Calculations on CaMgBiCl [R-3m] with r2SCAN+D3(BJ) yield a volume of the unit cell (hexagonal axes) of 664.7 Å³ and a number of formula units Z of 6. With r2SCAN+rVV10, we obtain for NiZnP [Pnma] a unit-cell volume (12 atoms) of 153.8 Å³ and a volume per atom of 12.82 Å³. With MACE-MPA-0 (machine-learned potential), we obtain for GaNbO4 [P-4m2] a volume of the conventional unit cell (6 atoms) of 64.11 Å³ and a volume per atom of 10.68 Å³. Calculations on VCrGaC [P-3m1] with DFT-PBEsol yield a cell volume (8 atoms) of 89.33 Å³ and a volume per atom of 11.17 Å³. Calculations on Rb2NaRhCl6 [P-3m1] with DFT-HSE06 yield a unit-cell volume (Z = 1) of 295.1 Å³. Calculations on HgCl [I4/mmm] with rev-vdW-DF2 yield a cell volume of 222.8 Å³ and a number of atoms in the cell of 8. Calculations on Cd3MgSeTe3 [Pmm2] with DFT-PBEsol yield a unit cell volume of 258.8 Å³ and a number of formula units Z of 1. With DFT-r2SCAN, we obtain for InMgSiN3 [Cc] a unit cell volume (24 atoms) of 289.2 Å³. With DFT-r2SCAN, we obtain for Ta2Si2O8(SO4) [Cc] a unit cell volume of 1000 Å³ and a number of atoms in the cell of 68. Calculations on Sr2GaSn [Pmc21] with DFT-r2SCAN yield a cell volume V of 263.8 Å³ and a number of formula units Z of 2. With GFN1-xTB (tight binding), we obtain for Ti4TaC5 [I4/m] a unit cell volume (Z = 2) of 185.3 Å³. Calculations on Cs3AuBr2 [I4/mmm] with revTPSS yield a volume of the unit cell of 600.0 Å³, a number of atoms in the cell of 12 and a volume per atom of 50.00 Å³. With HSE06+D3, we obtain for C2H8Cl2N4Te2Zn [P-1] a cell volume (38 atoms) of 615.3 Å³. With r2SCAN+U, we obtain for AgCuO2 [P63/mmc] a cell volume V of 93.68 Å³, a number of formula units Z of 2 and a volume per atom of 11.71 Å³. Calculations on ordered In0.75Ga0.25Te0.5Se0.5 [C2] with DFT-r2SCAN yield a conventional cell volume of 490.0 Å³ and a number of atoms in the cell of 16. With r2SCAN+rVV10, we obtain for Pb2MoO4F2 [Aea2] a unit cell volume of 523.4 Å³, a number of atoms in the cell of 36 and a volume per atom of 14.54 Å³. Calculations on Ga2Al5As4Bi3 [R3m] with r2SCAN+SOC yield a unit cell volume (hexagonal axes, Z = 3) of 1117 Å³. With r2SCAN+D3(BJ), we obtain for La3Pb [Pm-3m] a unit cell volume of 127.9 Å³, a number of formula units Z of 1 and a volume per atom of 31.98 Å³. With DFT-r2SCAN, we obtain for Mo2ZrCN2 [P3m1] a unit-cell volume (Z = 1) of 65.35 Å³. Calculations on Mg4TiIn5 [P4/mmm] with DFT-r2SCAN yield a cell volume of 218.6 Å³ and a number of atoms in the cell of 10. Calculations on TiMoSeTe3 [C2/m] with r2SCAN+rVV10 yield a unit cell volume (Z = 4) of 595.0 Å³. Calculations on In2GaPAs2 [Imm2] with PET-MAD-S 1.6 (machine-learned potential) yield a unit cell volume (Z = 2) of 306.8 Å³. With AM05, we obtain for In4Cu4BiSb3 [P-43m] a cell volume V (Z = 1) of 264.5 Å³. Calculations on PdNb2S3Se3 [Cm] with rev-vdW-DF2 yield a unit-cell volume (18 atoms) of 370.1 Å³.